Compound & Space group & Theory & Result \\
\hline
tetragonal Li7BaCd & P4/mmm, #123 & r2SCAN+rVV10 & cell volume V (9 atoms) 228.8 Å³ \\
CuBSeS & I212121 & DFT (r2SCAN) & cell volume V (Z = 4) 246.6 Å³; volume per atom 15.41 Å³ \\
Ag5Cu & P4/mmm & DFT (PBEsol) & cell volume V (6 atoms) 94.59 Å³; volume per atom 15.77 Å³ \\
monoclinic GaScSb2SeTe5 & Pm, #6 & DFT (PBE) & cell volume V 343.0 Å³; number of formula units Z 1 \\
orthorhombic Ag2SnSSe2 & Cmc21, #36 & PET-OMAD-S (machine-learned potential) & cell volume V (24 atoms) 615.9 Å³; volume per atom 25.66 Å³ \\
monoclinic Tl2RuBr2Cl4 & C2/m, #12 & r2SCAN+rVV10 & cell volume V 477.9 Å³; number of atoms in the cell 18 \\
rhombohedral BaNi2As2O8 & R-3, #148 & CHGNet 0.3.0 (machine-learned potential) & cell volume V (hexagonal axes, 39 atoms) 530.2 Å³; volume per atom 13.60 Å³ \\
Ru3Al & Fm-3m & TM & cell volume V 220.0 Å³; number of formula units Z 4 \\